{"formula": "cubic HfPtNi4", "sg": "F-43m, cubic", "case": "under +3.38% shear between [001] and [110]", "xc": "PBEsol+DMFT", "electronic specific-heat coefficient γ [mJ/(mol K²)]": 20.142}